crystal & space group & system & functional & remark & result \\
\hline
A15 Nb3Si & - & at 600 kelvin & r²SCAN & - & median free path of the heat carriers 33 nm; median group velocity of heat-carrying phonons 3.1 km/s; κ-weighted median phonon relaxation time 9.5 ps \\
CuPtPSe2 & Cmc21 & - & r²SCAN & - & plasma energy ħω_p 1.01 eV; v_F,rms 3.05 ×10⁵ m/s; ρλ 160 ×10⁻¹⁶ Ω m²; minimum plasma frequency 0.80 eV; highest plasma frequency ω_p in any direction 1.23 eV; resistivity scaling figure of merit ρλ for the best axis 119 ×10⁻¹⁶ Ω m² \\
monoclinic Zn2Cd3Se3Te2 & Cm, No. 8 & - & N12 & - & m_e* 0.07 m_e \\
tetragonal ZnIr6Ru & P4/mmm, No. 123 & - & r²SCAN & - & avg. Bader vol. (Ru) 12.2 Å^3; avg. Bader vol. (Ir) 15.1 Å^3; avg. Bader vol. (Zn) 9.4 Å^3 \\
monoclinic Ta2Ti4C3As3 & C2/c, No. 15 & - & r²SCAN & - & nearest-neighbour Ta–C distance 2.18 Å; nearest-neighbour Ti–C distance 2.18 Å; nearest-neighbour Ti–As distance 2.59 Å \\
trigonal Be2MgN2 & P-3m1, No. 164 & p-type conduction & r2SCAN + spin-orbit coupling & - & Seebeck coefficient S at T = 900 K and doping concentration 1e+18 cm⁻³ 751 μV/K; Seebeck coefficient S at T = 900 K and doping concentration 1e+19 cm⁻³ 553 μV/K; Seebeck coefficient S at T = 900 K and doping concentration 1e+20 cm⁻³ 356 μV/K; Seebeck coefficient S at T = 900 K and doping concentration 1e+21 cm⁻³ 175 μV/K \\
rhombohedral Bi2TeSe2 & R3m, No. 160 & - & r2SCAN+rVV10 & - & nearest-neighbour Bi–Se distance 2.87 Å; nearest-neighbour Bi–Te distance 3.02 Å \\
tetragonal PdNi4La2Si3 & P-4m2, No. 115 & - & r²SCAN & - & plasma energy ħω_p 4.01 eV; v_F,rms 3.82 ×10⁵ m/s; ρλ 12.6 ×10⁻¹⁶ Ω m²; minimum plasma frequency 2.27 eV; highest plasma frequency ω_p in any direction 4.65 eV; resistivity scaling figure of merit ρλ for the best axis 9.47 ×10⁻¹⁶ Ω m² \\
monoclinic Ba2P2S6 & P21/c, No. 14 & at 600 kelvin & r2SCAN+rVV10 & - & a-axis κ_ph within one 100 nm crystallite 0.62 W/mK; lattice contribution to the thermal conductivity along b within one grain of size 100 nm 0.48 W/mK; lattice thermal conductivity along the c axis within a single 100 nm grain 0.80 W/mK \\
rhombohedral Hf7Ba2O16 & R-3, No. 148 & at 300 kelvin & r²SCAN & - & lattice heat conductivity 4.7 W/mK; isotopically pure κ_ph 4.7 W/mK; lattice thermal conductivity at a grain size of 100 nm 3.3 W/mK; phononic thermal diffusivity 1.9 mm²/s; constant-volume volumetric heat capacity ρc_v 2.52 MJ/(m³ K); heat-capacity-weighted anharmonic linewidth (% of frequency) 2.7 \\
Mg2Cr3SbS8 & R-3m & neutral Cr vacancy, Cr-rich & r²SCAN & - & defect formation enthalpy ΔH_f 3.00 eV \\
orthorhombic Pb3Pt2RhCe2Ca & Amm2, No. 38 & - & r²SCAN & - & plasma energy ħω_p 2.16 eV; v_F,rms 2.36 ×10⁵ m/s; ρλ 31.7 ×10⁻¹⁶ Ω m²; minimum plasma frequency 1.21 eV; highest plasma frequency ω_p in any direction 3.01 eV; resistivity scaling figure of merit ρλ for the best axis 17.1 ×10⁻¹⁶ Ω m² \\
trigonal BBi & P-3m1, No. 164 & - & r2SCAN+rVV10 & - & theoretical band gap E_g 0.00 eV \\
rutile SnO2 & P42/mnm & Zr on Sn's site, in the growth that favours it most & r2SCAN with HSE06 band edges & - & formation energy E_f of the defect with charge 0 for a Fermi level at the top of the valence band 0.36 eV \\
Mg2Ru5SnSi2 & P4/mbm & - & r²SCAN & - & Ru 4d PDOS at E_F (states/eV/Ru atom) 1.00; Sn 5s PDOS at E_F (states/eV/Sn atom) 0.018; Sn 5p PDOS at E_F (states/eV/Sn atom) 0.20; Si 3p PDOS at E_F (states/eV/Si atom) 0.15 \\
double perovskite TaNdSr2O6 & - & N_{O} defect, 4e site (0.37, 0.27, 0.56) & r2SCAN with HSE06 band edges & - & zero-phonon line (ZPL) for electron capture at q = 0 3.12 eV; lattice relaxation energy for electron capture by the 0 charge state 1.34 eV; ⟨ħω⟩ (e⁻ capture, initial q = 0) 47 meV; Huang–Rhys factor (lower bound) for electron capture in the 0 charge state 28.4; classical barrier height E_b for radiationless electron capture at defect charge 0 0.59 eV; PL peak position for radiative electron capture by the 0 charge state 1.78 eV \\
tetragonal Zn4AgPt15 & P4/mmm, No. 123 & - & r²SCAN & - & mean Bader effective charge Q_B of Pt -0.24 e; mean Bader effective charge Q_B of Ag 0.35 e; mean Bader effective charge Q_B of Zn 0.82 e \\
rhombohedral Ni2CaP2O8 & R-3, No. 148 & neutral Vac_{O} defect (3-fold site), cell size N_atoms = 52 & r²SCAN & - & total magnetic moment per cell 0.000 μ_B; highest spin moment of any atom 1.698 μ_B \\
monoclinic IrLa6Te5 & C2/m, No. 12 & - & r2SCAN+rVV10 & - & resistivity × MFP, worst axis 60.5 ×10⁻¹⁶ Ω m²; transport spin polarization -10 % \\
AgMgGaF6 & P-31c & at 300 K & r²SCAN & - & median heat-carrier speed in the most thermally conductive direction 1.6 km/s; median phonon lifetime (heat-carrying modes, κ_max direction) 4.2 ps \\
LaLuP2 & R-3m & - & rMS-RPBEl & - & ΔE_f -1.58 eV atom⁻¹ \\
orthorhombic SnCuBaSb & Cmcm, No. 63 & - & r2SCAN+rVV10 & - & avg. Bader vol. (Ba) 27.2 Å^3; avg. Bader vol. (Cu) 18.1 Å^3; avg. Bader vol. (Sn) 27.6 Å^3; avg. Bader vol. (Sb) 35.1 Å^3 \\
triclinic ZnBa2B6O12 & P-1, No. 2 & - & r²SCAN & - & C11 140 GPa; C12 60.1 GPa; C13 25.0 GPa; C22 149 GPa; C23 24.4 GPa; C33 35.3 GPa \\
P-4m2 AlGaAs2 (100) [zincblende (110)] covered by I-42d ZnGeAs2 (110) & - & - & HSE & not checked against measurements & barrier height for holes going from ZnGeAs2 to AlGaAs2 0.35 eV; barrier height for electrons going from AlGaAs2 to ZnGeAs2 -0.37 eV \\